1. CoAl2SO8 in Cmmm, -1.6% biaxial strain in the (001) plane: DFT-r2SCAN calculated VBM–CBM gap 0.28 eV